Computed values

According to r2SCAN, Zr$_5$SiSb$_3$ (P6$_3$/mcm) has a formation energy per atom of -0.9 eV/atom.

According to r²SCAN+rVV10, In2Te3 (Cc) has an electron occupation of the 5s subshell per indium atom of 1.1, a centroid of the occupied In 5s PDOS (E$_{VBM}$ = 0) of -6.21 eV, an electron occupation of the 5p subshell per indium atom of 1.7, an electron occupation of the 5s subshell per tellurium atom of 1.7, a centroid of the occupied Te 5s PDOS (E$_{VBM}$ = 0) of -11.02 eV and an electron occupation of the 5p subshell per tellurium atom of 4.3.